{"compound": "BaMgAg4In2 intermetallic", "space_group": "R-3m", "method": "r²SCAN", "volume-normalised absorption cross-section of a small spherical particle in water over 400–700 nm [μm²/μm³]": 22, "volume-normalised absorption cross-section of a small spherical particle in water over 700–1350 nm [μm²/μm³]": 3.4}